Zr$_{3}$TiO$_{8}$ (C222) by PBEsol → transverse sound velocity v$_{t}$ of the polycrystalline aggregate 2.981 km/s, Θ$_{D}$ (elastic) 421.9 K
Al2AsSb (P-4m2), +1% biaxial strain in the (001) plane by PBEsol → transverse sound velocity v$_{t}$ of the polycrystalline aggregate 2.896 km/s, Θ$_{D}$ (elastic) 322.9 K
MgZn$_{3}$Te$_{4}$ (P$\bar{4}$3m) by PET-OMAD-S (machine-learned potential) → transverse sound velocity v$_{t}$ of the polycrystalline aggregate 1.951 km/s, Θ$_{D}$ (elastic) 210.6 K
In$_{2}$AlP$_{2}$As (I$\bar{4}$m2) by PBEsol → transverse sound velocity v$_{t}$ of the polycrystalline aggregate 2.738 km/s, Θ$_{D}$ (elastic) 313.4 K
KNa (Pm$\bar{3}$m) by PBE → transverse sound velocity v$_{t}$ of the polycrystalline aggregate 1.466 km/s, Θ$_{D}$ (elastic) 129.4 K
SiSn (R$\bar{3}$m) by PBEsol → transverse sound velocity v$_{t}$ of the polycrystalline aggregate 2.099 km/s, Θ$_{D}$ (elastic) 234.8 K
Ba$_{3}$PbF$_{8}$ (Pm$\bar{3}$m) by PBEsol → transverse sound velocity v$_{t}$ of the polycrystalline aggregate 2.096 km/s, Θ$_{D}$ (elastic) 263.9 K
Y$_{2}$SbP (P4/mmm) by PET-OMAD-S (machine-learned potential) → transverse sound velocity v$_{t}$ of the polycrystalline aggregate 2.845 km/s, Θ$_{D}$ (elastic) 319.8 K
B$_{3}$Sb$_{2}$As (Imm2) by PET-OMAD-S (machine-learned potential) → transverse sound velocity v$_{t}$ of the polycrystalline aggregate 3.576 km/s, Θ$_{D}$ (elastic) 464.1 K
SrCaO$_{2}$ (P4/mmm) by LDA → transverse sound velocity v$_{t}$ of the polycrystalline aggregate 4.025 km/s, Θ$_{D}$ (elastic) 541.4 K
CdAlInSe$_{4}$ (I$\bar{4}$) by LDA → transverse sound velocity v$_{t}$ of the polycrystalline aggregate 1.958 km/s, Θ$_{D}$ (elastic) 221.0 K
AlBAs$_{2}$ (R3m), -0.75% (0001) biaxial strain by PBEsol → transverse sound velocity v$_{t}$ of the polycrystalline aggregate 3.751 km/s, Θ$_{D}$ (elastic) 472.7 K
2H-SiC (P6$_{3}$mc), +1.5% (0001) biaxial strain by PBEsol → transverse sound velocity v$_{t}$ of the polycrystalline aggregate 7.577 km/s, Θ$_{D}$ (elastic) 1127 K [experimental value: unstrained SiC (3C, F-43m): Debye temperature 1200 K; unstrained SiC (phase not stated): transverse speed of sound 7600 m/s (ceramic, 1.8% porosity)]
CdTe (Cmc21) by PBEsol → transverse sound velocity v$_{t}$ of the polycrystalline aggregate 1.528 km/s, Θ$_{D}$ (elastic) 157.5 K [experimental value: CdTe (cubic, F-43m): Debye temperature 160 K; CdTe (zincblende, F-43m): transverse speed of sound 1.7 km/s (300 K)]
BPS3O (P1) by PBEsol → transverse sound velocity v$_{t}$ of the polycrystalline aggregate 3.738 km/s, Θ$_{D}$ (elastic) 479.1 K
Na$_{4}$H$_{3}$I (Pm$\bar{3}$m) by PBE → transverse sound velocity v$_{t}$ of the polycrystalline aggregate 2.421 km/s, Θ$_{D}$ (elastic) 280.4 K